First-principles data

We ran DFT (r2SCAN) on Hf2Zr3TiN6 in C2/m and found that its PDOS(EF) of hafnium 5d orbitals per eV per atom of Hf is 0.33, its PDOS(EF) of zirconium 4d orbitals per eV per atom of Zr is 0.52, its PDOS(EF) of titanium 3d orbitals per eV per atom of Ti is 1.11 and its PDOS(EF) of nitrogen 2p orbitals per eV per atom of N is 0.11.

We ran DFT (r2SCAN) on V3MoFe2 in #65 and found that its PDOS(EF) of vanadium 3d orbitals per eV per atom of V is 0.83, its PDOS(EF) of molybdenum 4d orbitals per eV per atom of Mo is 0.24 and its PDOS(EF) of iron 3d orbitals per eV per atom of Fe is 0.41.

When MoCoP2 in #194 is calculated with DFT (r2SCAN), the PDOS(EF) of molybdenum 4d orbitals per eV per atom of Mo is 0.52, the PDOS(EF) of cobalt 3d orbitals per eV per atom of Co is 0.77 and the PDOS(EF) of phosphorus 3p orbitals per eV per atom of P is 0.21.

We ran DFT (r2SCAN) on SrMgPd4Sb2 in #166 and found that its PDOS(EF) of strontium 4d orbitals per eV per atom of Sr is 0.29, its PDOS(EF) of palladium 4d orbitals per eV per atom of Pd is 0.30, its PDOS(EF) of antimony 5s orbitals per eV per atom of Sb is 0.048 and its PDOS(EF) of antimony 5p orbitals per eV per atom of Sb is 0.62.

When La2Pd4AuAs3 in #115 is calculated with DFT (r2SCAN), the PDOS(EF) of lanthanum 5d orbitals per eV per atom of La is 0.46, the PDOS(EF) of lanthanum 4f orbitals per eV per atom of La is 0.10, the PDOS(EF) of palladium 4d orbitals per eV per atom of Pd is 0.35, the PDOS(EF) of gold 5d orbitals per eV per atom of Au is 0.090, the PDOS(EF) of arsenic 4s orbitals per eV per atom of As is 0.055 and the PDOS(EF) of arsenic 4p orbitals per eV per atom of As is 0.46.

When Ca3Au3Al8 in #12 is calculated with DFT (r2SCAN), the PDOS(EF) of calcium 3d orbitals per eV per atom of Ca is 0.30, the PDOS(EF) of gold 5d orbitals per eV per atom of Au is 0.067 and the PDOS(EF) of aluminum 3p orbitals per eV per atom of Al is 0.25.

We ran DFT (r2SCAN) on Zr2Ni2IrPtAl2 in #115 and found that its PDOS(EF) of zirconium 4d orbitals per eV per atom of Zr is 0.33, its PDOS(EF) of nickel 3d orbitals per eV per atom of Ni is 0.53, its PDOS(EF) of iridium 5d orbitals per eV per atom of Ir is 0.31, its PDOS(EF) of platinum 5d orbitals per eV per atom of Pt is 0.16 and its PDOS(EF) of aluminum 3p orbitals per eV per atom of Al is 0.18.

When Nb2CuIn in #123 is calculated with DFT (r2SCAN), the PDOS(EF) of niobium 4d orbitals per eV per atom of Nb is 1.16, the PDOS(EF) of copper 3d orbitals per eV per atom of Cu is 0.22, the PDOS(EF) of indium 5s orbitals per eV per atom of In is 0.011 and the PDOS(EF) of indium 5p orbitals per eV per atom of In is 0.25.

We ran DFT (r2SCAN) on Ti3Al in P63/mmc and found that its PDOS(EF) of titanium 3d orbitals per eV per atom of Ti is 0.62 and its PDOS(EF) of aluminum 3p orbitals per eV per atom of Al is 0.11.

We ran DFT (r2SCAN) on Li4Ir2GaSi in #115 and found that its PDOS(EF) of iridium 5d orbitals per eV per atom of Ir is 0.45, its PDOS(EF) of gallium 4s orbitals per eV per atom of Ga is 0.062, its PDOS(EF) of gallium 4p orbitals per eV per atom of Ga is 0.40 and its PDOS(EF) of silicon 3p orbitals per eV per atom of Si is 0.38.

When ZrNiPt6 in #12 is calculated with DFT (r2SCAN), the PDOS(EF) of zirconium 4d orbitals per eV per atom of Zr is 0.30, the PDOS(EF) of nickel 3d orbitals per eV per atom of Ni is 0.59 and the PDOS(EF) of platinum 5d orbitals per eV per atom of Pt is 0.85.

When Sc2ZnAl5 in Pbam is calculated with DFT (r2SCAN), the PDOS(EF) of scandium 3d orbitals per eV per atom of Sc is 0.58, the PDOS(EF) of zinc 3d orbitals per eV per atom of Zn is 0.012 and the PDOS(EF) of aluminum 3p orbitals per eV per atom of Al is 0.18.

We ran DFT (r2SCAN) on Sc6Mn2Ga in #71 and found that its PDOS(EF) of scandium 3d orbitals per eV per atom of Sc is 0.83, its PDOS(EF) of manganese 3d orbitals per eV per atom of Mn is 0.69, its PDOS(EF) of gallium 4s orbitals per eV per atom of Ga is 0.015 and its PDOS(EF) of gallium 4p orbitals per eV per atom of Ga is 0.23.

When BaPt4Bi12 in #204 is calculated with r²SCAN+rVV10, the PDOS(EF) of barium 5d orbitals per eV per atom of Ba is 0.43, the PDOS(EF) of platinum 5d orbitals per eV per atom of Pt is 0.38, the PDOS(EF) of bismuth 6s orbitals per eV per atom of Bi is 0.081 and the PDOS(EF) of bismuth 6p orbitals per eV per atom of Bi is 0.45.

We ran DFT (r2SCAN) on Zr4SnC2Bi in #187 and found that its PDOS(EF) of zirconium 4d orbitals per eV per atom of Zr is 0.61, its PDOS(EF) of tin 5s orbitals per eV per atom of Sn is 0.034, its PDOS(EF) of tin 5p orbitals per eV per atom of Sn is 0.31, its PDOS(EF) of carbon 2p orbitals per eV per atom of C is 0.069, its PDOS(EF) of bismuth 6s orbitals per eV per atom of Bi is 0.031 and its PDOS(EF) of bismuth 6p orbitals per eV per atom of Bi is 0.42.

We ran r²SCAN+rVV10 on SrPt4Bi12 in Im-3 and found that its PDOS(EF) of strontium 4d orbitals per eV per atom of Sr is 0.32, its PDOS(EF) of platinum 5d orbitals per eV per atom of Pt is 0.37, its PDOS(EF) of bismuth 6s orbitals per eV per atom of Bi is 0.077 and its PDOS(EF) of bismuth 6p orbitals per eV per atom of Bi is 0.45.

We ran DFT (r2SCAN) on CuZn2In in #11 and found that its PDOS(EF) of copper 3d orbitals per eV per atom of Cu is 0.075, its PDOS(EF) of zinc 3d orbitals per eV per atom of Zn is 0.007, its PDOS(EF) of indium 5s orbitals per eV per atom of In is 0.11 and its PDOS(EF) of indium 5p orbitals per eV per atom of In is 0.31.

When Ba4Au in #8 is calculated with DFT (r2SCAN), the PDOS(EF) of barium 5d orbitals per eV per atom of Ba is 0.77 and the PDOS(EF) of gold 5d orbitals per eV per atom of Au is 0.037.

When HfCu6Zn6 in #71 is calculated with DFT (r2SCAN), the PDOS(EF) of hafnium 5d orbitals per eV per atom of Hf is 1.77, the PDOS(EF) of copper 3d orbitals per eV per atom of Cu is 0.12 and the PDOS(EF) of zinc 3d orbitals per eV per atom of Zn is 0.011.

We ran DFT (r2SCAN) on Hf2ZrIr in Cmcm and found that its PDOS(EF) of hafnium 5d orbitals per eV per atom of Hf is 1.07, its PDOS(EF) of zirconium 4d orbitals per eV per atom of Zr is 1.51 and its PDOS(EF) of iridium 5d orbitals per eV per atom of Ir is 0.41.

When SrMn2C2 in I4/mmm is calculated with DFT (r2SCAN), the PDOS(EF) of strontium 4d orbitals per eV per atom of Sr is 0.14, the PDOS(EF) of manganese 3d orbitals per eV per atom of Mn is 0.45 and the PDOS(EF) of carbon 2p orbitals per eV per atom of C is 0.096.

When La2Cu4ZnGe3 in #115 is calculated with DFT (r2SCAN), the PDOS(EF) of lanthanum 5d orbitals per eV per atom of La is 0.70, the PDOS(EF) of lanthanum 4f orbitals per eV per atom of La is 0.087, the PDOS(EF) of copper 3d orbitals per eV per atom of Cu is 0.13, the PDOS(EF) of zinc 3d orbitals per eV per atom of Zn is 0.009, the PDOS(EF) of germanium 4s orbitals per eV per atom of Ge is 0.020 and the PDOS(EF) of germanium 4p orbitals per eV per atom of Ge is 0.37.

We ran DFT (r2SCAN) on Y3RhAg2 in #164 and found that its PDOS(EF) of yttrium 4d orbitals per eV per atom of Y is 0.85, its PDOS(EF) of rhodium 4d orbitals per eV per atom of Rh is 0.33 and its PDOS(EF) of silver 4d orbitals per eV per atom of Ag is 0.081.

We ran DFT (r2SCAN) on La3RuGa3Ge2 in #189 and found that its PDOS(EF) of lanthanum 5d orbitals per eV per atom of La is 0.62, its PDOS(EF) of lanthanum 4f orbitals per eV per atom of La is 0.044, its PDOS(EF) of ruthenium 4d orbitals per eV per atom of Ru is 0.56, its PDOS(EF) of gallium 4s orbitals per eV per atom of Ga is 0.028, its PDOS(EF) of gallium 4p orbitals per eV per atom of Ga is 0.26 and its PDOS(EF) of germanium 4s orbitals per eV per atom of Ge is 0.010.